1. silicon disulfide (space group Ibam): DFT (PBEsol) theoretical E_g 2.17 eV
2. Na₂AcYTe₄ (space group P2/m): HSE06 hybrid DFT theoretical E_g 2.13 eV
3. NbVCTe₂ (space group P3m1): HSE06 hybrid DFT theoretical E_g 0.00 eV
4. wulfenite (PbMoO4) (space group I41/a): r2SCANh theoretical E_g 3.72 eV
5. Pd5Al6 (space group Immm): r2SCAN meta-GGA theoretical E_g 0.00 eV
6. Cd₃Hg₂Se₄Te (space group Cm): r2SCAN meta-GGA (remark: doubtful: the gap is so narrow that the bands may be crossed or inverted) theoretical E_g 0.14 eV
7. SrRu₂Ga₅ (space group Immm), constrained to the SrCo₂Ga₅ lattice: HSE12s theoretical E_g 0.00 eV
8. Nb3Se2Te4 (space group P3m1): DFT-LDA theoretical E_g 0.00 eV
9. Mg₂Zn₃SeS₄ (space group Imm2): DD-r2SCANH with spin-orbit coupling theoretical E_g 3.92 eV
10. NH4CH2NS2 (space group Pca21): HSE06 hybrid DFT theoretical E_g 3.71 eV
11. TiAlSi (space group Cmcm), constrained to the TiGaSi lattice: HSE12 theoretical E_g 0.00 eV
12. ZnMnSnF₆ (space group P3̄1c): HSE06 hybrid DFT theoretical E_g 4.10 eV
13. lanthanum oxysulfate (space group I4̄2m): r2SCAN meta-GGA theoretical E_g 5.39 eV; vs experiment: La2O2(SO4) (monoclinic, C2/c): band gap = 5.3 eV
14. Nb (space group Im-3m), -0.8% biaxial strain in the (110) plane: r2SCAN meta-GGA theoretical E_g 0.00 eV; vs experiment: unstrained Nb (Im-3m): band gap = 0 eV (a metal, no gap)
15. Na2FeF5 (space group C2/c): HSE06 hybrid DFT theoretical E_g 5.01 eV
16. yttrium pentaphosphide (space group P2₁/m), -0.8% axial strain in the [010] direction: HSE06 hybrid DFT theoretical E_g 0.69 eV